{"formula": "orthorhombic Cs₂SO₄", "case": "N(O), Wyckoff position 4c at (0.2, 0.25, 0.45)", "xc": "r2SCAN with HSE06 band edges", "unpaired-electron count n_unp at a net charge of +1": 2, "unpaired-electron count n_unp at a net charge of 0": 1, "unpaired-electron count n_unp at a net charge of -1": 0.00}
{"formula": "orthorhombic Mg₅Au", "sg": "Cmcm, orthorhombic", "xc": "r²SCAN", "mean Bader basin volume V_Bader of Mg [Å^3]": 15.9, "mean Bader basin volume V_Bader of Au [Å^3]": 47.8}
{"formula": "monoclinic BaMg₃Sn₂", "sg": "C2/m, monoclinic", "xc": "HSE06 + SOC", "ratio of electrical conductivity to relaxation time along the highest-conductivity axis at 300 K without doping [×10¹⁸ per Ω m s]": 120, "ratio of electrical conductivity to relaxation time along the highest-conductivity axis at 600 K without doping [×10¹⁸ per Ω m s]": 130, "ratio of electrical conductivity to relaxation time along the highest-conductivity axis at 900 K without doping [×10¹⁸ per Ω m s]": 130, "σ/τ (no doping, second principal direction, T = 300 K) [×10¹⁸ per Ω m s]": 53, "σ/τ (no doping, second principal direction, T = 600 K) [×10¹⁸ per Ω m s]": 49, "σ/τ (no doping, second principal direction, T = 900 K) [×10¹⁸ per Ω m s]": 52}
{"formula": "tetragonal InGa₃Al₂N₆", "sg": "P4̄m2, tetragonal", "xc": "HLE16", "theoretical E_g (direct) [eV]": 2.206}
{"formula": "trigonal La₃Bi₂Se", "sg": "P3̄m1, trigonal", "xc": "r2SCAN+rVV10", "formation energy from the elements [eV/atom]": -1.61}
{"formula": "BaSO4", "sg": "Pnma", "case": "(100) surface, ending in O (out of 3 O) over S, 2 O (out of 3 O), BaO, BaO and 3 O", "xc": "r²SCAN", "theoretical band gap at the surface [eV]": 5.26}
{"formula": "Sb₃Te₂ glass", "xc": "r2SCAN+rVV10", "remark": "a learned potential made the glass; this method failed its lab check; its conductivities tend to be low", "thermal conductivity (Allen-Feldman, 100 K) [W/(m K)]": 0.157, "thermal conductivity (Allen-Feldman, 150 K) [W/(m K)]": 0.163, "thermal conductivity (Allen-Feldman, 200 K) [W/(m K)]": 0.165, "thermal conductivity (Allen-Feldman, 250 K) [W/(m K)]": 0.166, "thermal conductivity (Allen-Feldman, 400 K) [W/(m K)]": 0.168, "thermal conductivity (Allen-Feldman, 500 K) [W/(m K)]": 0.168}
{"formula": "Al₂O₃ glass", "case": "Y(Al), averaged over sites", "xc": "HSE", "remark": "this method failed its lab check; a learned potential made the glass; often metastable; the carrier often lies away from the defect", "trap level E_t − E_v (0/1−) [eV]": 5.55, "trap depth E_c − E_t (0/1−) [eV]": -0.09}
{"formula": "tetragonal ZrAu₄", "sg": "I4/m, tetragonal", "xc": "PET-OMAD-S (machine-learned potential)", "average volume per atom [Å3/atom]": 17.5}
{"formula": "Sc8PdAu2", "sg": "C2/m", "xc": "r²SCAN", "C11 [GPa]": 126, "C12 [GPa]": 50.9, "C13 [GPa]": 57.3, "C22 [GPa]": 139, "C23 [GPa]": 61.2, "C33 [GPa]": 130}
{"formula": "orthorhombic LiInS₂", "sg": "Pna2₁, orthorhombic", "experiment": "band gap = 3.57 eV (orthorhombic)", "xc": "r²SCAN", "theoretical smallest direct gap [eV]": 2.76}
{"formula": "tetragonal MgSb₂O₆(100)/hexagonal BaAgSb(101̄0) stack", "xc": "r2SCAN+rVV10 with HSE06 band edges", "valence-band edge of MgSb₂O₆ above that of BaAgSb [eV]": -3.23, "conduction-band edge of MgSb₂O₆ above that of BaAgSb [eV]": -0.31}
{"formula": "orthorhombic CuIn₂S₄", "sg": "Imma, orthorhombic", "xc": "r2SCAN shifted to the HSE06 gap", "refractive index in the long-wavelength limit": 2.97, "high-frequency relative permittivity": 8.80, "refractive index at 589 nm": 2.73, "long-wavelength refractive-index anisotropy": 0.482, "589 nm birefringence": 1.258, "photon energy at which the direct absorption coefficient reaches 1 μm⁻¹ [eV]": 1.54}
{"formula": "tetragonal ordered Ba₀.₇₅Ca₀.₂₅Te", "sg": "P4/mmm, tetragonal", "xc": "PET-OMat-S (machine-learned potential)", "remark": "without LO-TO splitting", "highest Γ-point phonon frequency [cm^-1]": 148}
{"formula": "monoclinic Ag₂Zn₈Ga", "sg": "C2/m, monoclinic", "case": "(100) facet, 20.1 Å slab", "xc": "HSE12", "remark": "doubtful", "D(E) averaged from about 0.2 eV below to about 0.2 eV above E_F [states/eV per atom]": 0.220}
{"formula": "Li10Rh2H7", "sg": "P-3m1", "xc": "r²SCAN", "mass loss as H₂ in the first decomposition step [%]": 2.50}
{"formula": "monoclinic Na₃Al(HPO₄)(PO₄)(OH)", "sg": "C2/m, monoclinic", "xc": "r²SCAN", "Na-projected ⟨ω_ph⟩ [cm^-1]": 195, "Al-projected ⟨ω_ph⟩ [cm^-1]": 414, "H-projected ⟨ω_ph⟩ [cm^-1]": 1654, "P-projected ⟨ω_ph⟩ [cm^-1]": 649, "O-projected ⟨ω_ph⟩ [cm^-1]": 511}
{"formula": "C3H6LiO7P", "sg": "P-1", "xc": "r2SCAN+rVV10", "energy above hull (E_hull) [meV per atom]": 126, "E_coh [eV/atom]": 4.69, "ρ_calc [g/cm3]": 1.93}
{"formula": "orthorhombic Mg₂Rh₃In", "sg": "Cmmm, orthorhombic", "case": "-2.25% strain applied along the [100] axis", "xc": "LDA", "theoretical E_g [eV]": 0.00}
{"formula": "triclinic CdSe₃I₂", "sg": "P1̄, triclinic", "case": "(100) facet", "xc": "r²SCAN", "surface energy per unit area [J m-2]": 0.04}
{"formula": "MgCd2Te3", "sg": "Cc", "xc": "Boltzmann equation in r2SCAN+rVV10", "max-to-min anisotropy ratio of the phonon thermal conductivity at 300 K from r²SCAN BTE calculations": 1.13, "κ_lat along the lowest-conductivity axis (T = 300 K, BTE, r²SCAN) [W/(m K)]": 3.28, "mean relative phonon linewidth at 300 K (BTE, r2SCAN) [%]": 1.76, "r²SCAN+rVV10 κ_l,avg at T = 300 K [W/(m K)]": 3.48}
{"formula": "tetragonal Ag₂MgGeS₄", "sg": "I4̄, tetragonal", "case": "Ge(Mg)", "xc": "r2SCAN with HSE06 band edges", "remark": "further charges may be stable", "unpaired-electron count n_unp at a net charge of +2": 0.00, "unpaired-electron count n_unp at a net charge of +1": 1, "unpaired-electron count n_unp at a net charge of 0": 0.00}
{"formula": "tetragonal ordered Hf₀.₅Zr₂.₅In₂", "sg": "P4/mmm, tetragonal", "xc": "r²SCAN", "CIE L*": 75, "a* coordinate in CIELAB color space": 1, "CIELAB b*": 2, "colour coordinate C* (CIELAB)": 2}
{"formula": "orthorhombic BiRhO₃", "sg": "Pnma, orthorhombic", "xc": "r2SCAN shifted to the HSE06 gap", "refractive index in the long-wavelength limit": 3.05, "high-frequency relative permittivity": 9.32, "refractive index at 589 nm": 3.88, "long-wavelength refractive-index anisotropy": 0.184, "589 nm birefringence": 0.593, "photon energy at which the direct absorption coefficient reaches 1 μm⁻¹ [eV]": 1.98}